Computed values

We ran HSE06+SOC on hole carriers in SrBiGaO<sub>5</sub> (C2/c, monoclinic) and found that its largest ratio of power factor to scattering time at 300 K is 13 ×10¹⁰ W/(m K² s), its largest ratio of power factor to scattering time at 600 K is 18 ×10¹⁰ W/(m K² s) and its largest ratio of power factor to scattering time at 900 K is 22 ×10¹⁰ W/(m K² s).
When a (110)-oriented surface of Li<sub>7</sub>Sn<sub>2</sub> (Cmmm, orthorhombic) (outermost layer Li, subsurface Li and Sn) is calculated with r²SCAN, the work function is 2.98 eV.
When Rb<sub>2</sub>BaU<sub>2</sub>O<sub>7</sub> (I4/mmm, tetragonal) is calculated with r2SCAN+U shifted to the HSE06 gap, the absorption threshold for vertical transitions at α = 1 μm⁻¹ is 5.12 eV, the calculated absorption onset relative to the band gap is 1.36 eV, the absorption threshold for vertical transitions at α = 10 μm⁻¹ is 5.43 eV, the direct absorption coefficient at 589 nm is 0.00 per μm and the ideal solar conversion efficiency of a 0.5 micron thick PV cell without phonon-assisted absorption is 0.1 %.
We ran r2SCAN with HSE06 band edges on a B<sub>N</sub> center in hexagonal magnesium boron nitride (Wyckoff site 4e at 0, 0, 0.08, growth conditions giving the lowest defect formation energy) (remark: further charges may be stable) and found that its formation energy at the VBM for charge state 0 is 3.60 eV, its formation energy at the VBM for charge state -1 is 5.18 eV and its formation energy at the VBM for charge state -2 is 7.67 eV.
When SrMnSbF (P4/nmm, tetragonal) is calculated with r²SCAN, the average on-site harmonic force constant for strontium is 81 N/m, the average on-site harmonic force constant for manganese is 91 N/m, the average on-site harmonic force constant for antimony is 112 N/m and the average on-site harmonic force constant for fluorine is 62 N/m.
When L12 LaPd3 (Pm-3m) is calculated with r²SCAN, the TCR at 300 K is 0.35 % per K, the 77 K resistivity is 1.6 micro-ohm cm, the 8 nm wire resistivity at 300 K along the best of three axes is 18 micro-ohm cm, the current-weighted electron mean free path at 300 K is 25 nm, the Drude scattering time τ at 300 K is 29 fs and the carrier thermal conductivity at 300 K according to the Wiedemann–Franz law is 93 W/mK.
We ran r²SCAN on lanthanum sulfate (R-3c, rhombohedral) and found that its DOS effective mass m<sub>d</sub>* of the conduction band is 45 mₑ, its effective conduction band density of states (300 K) is 7.5e+21 cm^-3, its energy separation between the two lowest conduction bands is 0.00 eV, its hole effective mass is 9.4 mₑ, its hole DOS effective mass is 15 mₑ and its effective density of states for holes at T = 300 K is 1.5e+21 cm^-3.
We ran r²SCAN on Y<sub>3</sub>Mg<sub>2</sub>Ag (P4/mmm, tetragonal) and found that its average volume per atom is 26.3 Å³ per atom.